formula & space group & system & functional & result \\
\hline
Na4MgGe2S6 & C2 & - & r2SCAN shifted to the HSE06 gap & static refractive index n(0) 2.13; electronic contribution to the dielectric constant 4.55; 589 nm refractive index 2.22; zero-frequency electronic birefringence Δn(0) 0.089; birefringence Δn at 589 nm 0.089; Abbe number 18 \\
CaVO2 & R-3m & (10-14) surface, ending in CaVO2 over CaVO2 & r2SCAN+U & μ_loc (topmost V atoms) 2.17 μB \\
Rb2MgGeTe4 & No. 121 & +1.6% biaxial strain in (100), no Poisson relaxation & r²SCAN & energy relative to the unstrained structure 2.651 meV per atom; average in-plane normal stress (+ tensile, − compressive) 0.717 GPa \\
tau4-FeAl3Si2 & No. 60 & (010)-oriented surface, spin-paired calculation & PBEsol & workfunction 4.40 eV \\